Calculated properties

According to r2SCAN meta-GGA, Pd$_6$Cu$_5$Sn in #65 has an unscreened Drude plasma energy of 4.70 eV, a lowest principal unscreened plasma frequency of 4.54 eV, a −ε′/ε″ (633 nm) of 0.55, a solar absorptance at zero transmittance of 35 %, a light transmittance τ$_v$ of a 10 nm layer of 29 % and a hyperbolic window width of 0.00 eV. At the r2SCAN meta-GGA level, Ra$_3$In$_2$MoO$_9$ in #164 shows a calculated band gap of 2.05 eV. At the r2SCAN meta-GGA level, Ti3PdC2 in P63/mmc shows a Ti 3d projected DOS at the Fermi level (states/eV per Ti atom) of 1.00, a Pd 4d projected DOS at the Fermi level (states/eV per Pd atom) of 0.29 and a C 2p projected DOS at the Fermi level (states/eV per C atom) of 0.10. At the r2SCAN with HSE06 band edges level, tin substituting for silicon (SnSi) in α-silicon nitride in #159 (6c site (0.08, 0.51, 0)) shows a (0/2-) charge transition level above the VBM of 4.48 eV and a (0/2-) charge transition level below the CBM of 1.65 eV. At the r2SCAN meta-GGA level, C14 MgCo$_2$ in #194 shows an unscreened Drude plasma energy of 6.02 eV, a lowest plasmon energy of 13.02 eV, a −ε′/ε″ (633 nm) of 0.54, a solar absorptance at zero transmittance of 29 %, a light transmittance τ$_v$ of a 10 nm layer of 24 % and a hyperbolic window width of 0.00 eV. According to optB88-vdW, CaMgTl$_2$Al in #119 has a minimum optical phonon frequency ω$_{min}$ at the Γ point (imaginary modes negative) of 27.09 cm^-1. According to r2SCAN+U, FeGaIrO$_6$ in #163 (T/K = 600) has a frequency at 50% cumulative lattice thermal conductivity for 100 nm grains of 79 cm^-1 and a frequency at 90% cumulative lattice thermal conductivity for 100 nm grains of 254 cm^-1. At the HSE06 hybrid DFT level, Cs4K2CuSi2O8 in P42/mnm shows a calculated minimum direct energy gap of 4.19 eV. According to optB88-vdW, Rb$_2$BaMgSb$_2$ in #115 (remark: doubtful: it includes the strain energy of another functional's geometry) has a ΔE$_f$ of -0.74 eV per atom. According to r2SCAN meta-GGA, ScNi$_2$B$_4$ in #71 has a magnetic moment per atom of 0.03 Bohr magnetons per atom. According to r2SCAN meta-GGA, Ca$_2$Pd$_3$Ga$_5$ in #72 has a real dielectric function ε$_1$(633 nm) of -11 and an imaginary dielectric function ε$_2$(633 nm) of 14. According to r2SCAN meta-GGA, Cu$_2$MnCr$_3$Se$_8$ in #166 has an on-site magnetic moment m_Cu of -0.16 μ_B, an on-site magnetic moment m_Mn of 3.51 μ_B and an on-site magnetic moment m_Cr of 2.87 μ_B. According to r2SCAN+rVV10 shifted to the HSE06 gap, Ba$_8$AuBi$_5$ in #82 has a n(0) of 3.40, a high-frequency dielectric constant ε$_∞$ of 11.6, a RI at 589 nm of 4.01, a birefringence in the long-wavelength limit of 0.230, a Δn(589 nm) of 0.131 and an E$_{onset}$ (direct absorption, α = 1/μm) of 1.17 eV. According to HSE06 hybrid DFT, CsNbN2 in Fd-3m has a magnetic moment per atom of 0.00 Bohr magnetons per atom. At the derived from AMSET without the carriers' screening of phonons (r2SCAN's bands fitted to HSE06's, with spin-orbit coupling), and from the phonons' Boltzmann equation (r2SCAN+rVV10) level, Ga2SiTe in I-42d (temperature: 300) shows a figure of merit zT at 600 K and optimal hole doping, with κ$_l$ scaled from its 300 K value of 0.25. According to r2SCAN meta-GGA, La2Ag4Zn3 in Fmmm has an Im ε$_{inter}$ at ħω = 0.5 eV of 68, an Im ε$_{inter}$ at ħω = 0.75 eV of 59, an Im ε$_{inter}$ at ħω = 1 eV of 43, an Im ε$_{inter}$ at ħω = 1.25 eV of 30, an Im ε$_{inter}$ at ħω = 1.5 eV of 25 and an Im ε$_{inter}$ at ħω = 2 eV of 19. According to GGA-PBEsol, Li$_2$Al$_2$SSe$_3$ in #5 has a minimum optical phonon frequency ω$_{min}$ at the Γ point (imaginary modes negative) of 78.54 cm^-1, an average electronic part of the relative permittivity of 4.949 and a polarization-averaged long-wavelength refractive index of 2.225. At the r2SCAN+rVV10 level, B$_3$N$_3$H$_3$F$_3$ in #167 shows a distance to the convex hull of 101 meV/atom, a cohesive energy of 5.20 eV per atom and a calculated density of 1.87 g/cm³. At the GGA-PBEsol level, IrPd$_3$Al$_4$ in #123 shows a ρ(300 K) of 12.0 μΩ cm. According to r2SCAN meta-GGA, Na$_2$AgAsSe$_4$ in #82 has a non-SOC r2SCAN band gap of 0.95 eV. At the r2SCAN meta-GGA level, CaSc$_6$Se$_8$ in #225 shows a lightness in the CIE L*a*b* color space of 45, a CIELAB a* (+ red, − green) of -6, a b* value of -26 and a chroma C* of 27. According to r2SCAN meta-GGA, wurtzite-stannite Cu$_2$HgSiS$_4$ (T/K = 300) has a lattice thermal conductivity of 1.6 W/(m K), a lattice thermal conductivity κ$_l$ in the absence of isotopic disorder of 1.6 W/(m K), a phonon thermal conductivity for a grain size of 100 nm of 0.85 W/(m K), a lattice heat diffusivity of 0.81 mm²/s, a heat capacity at constant volume (C$_v$) of 1.92 MJ/(m³ K) and a heat-capacity-weighted anharmonic linewidth-to-frequency ratio in percent of 4.1. At the r2SCAN meta-GGA level, Co$_2$FeSe$_4$ in #8 shows an atomic volume of 17.4 A^3/atom. According to HISS, Sr$_2$Mg$_2$Zn$_3$AgSi$_4$ in #8 has a calculated band gap of 0.00 eV. At the r2SCAN+rVV10 shifted to the HSE06 gap level, SrTbCuTe$_3$ in #63 (remark: 4f levels left out) shows a calculated blueshift of the absorption onset from the bandgap of 0.63 eV, an E$_{onset}$ (direct absorption, α = 10/μm) of 2.85 eV, a direct optical absorption coefficient α at λ = 589 nm of 2.6 per μm and an ideal solar cell efficiency η (thickness L = 0.5 μm, direct absorption) of 17.7 %. According to HSE06 hybrid DFT, Pt$_2$Pd$_3$Li in #123 has a N(E) within ~0.4 eV of E$_F$ of 0.792 states/eV per atom. At the HSE06 hybrid DFT level, Sr$_7$Sn$_{23}$Sb$_2$O$_{32}$ in #1 shows an atomic volume of 19.0 A^3/atom. At the r2SCAN+rVV10 level, Rb$_3$Np$_2$PuSe$_6$ in #12 shows an effective mass of electrons at an angle of 7° to the crystallographic a axis of 5.8 mₑ, a m$_e$* along b of 17 mₑ and an electron effective mass at 7° from the normal to the ab plane of 38 mₑ. According to r2SCAN meta-GGA, Ta$_6$RuRh in #139 has a real dielectric function ε$_1$(633 nm) of -6.2 and an imaginary dielectric function ε$_2$(633 nm) of 23. At the r2SCAN+SOC level, K$_8$SnSb$_4$ in #227 shows a r2SCAN band gap with spin-orbit coupling of 0.42 eV. According to r2SCAN meta-GGA, CdPa$_2$O$_6$ in #71 has a per-atom electron population of the occupied O(2p) states of 4.7 and a mean energy of the filled oxygen 2p states measured from the valence band edge of -2.18 eV. According to HSE06+D3, Au$_2$SiSe$_3$ in #36 (in the unit cell of Au$_2$SiS$_3$) has a calculated smallest valence-to-conduction band gap at the same k-point of 2.004 eV.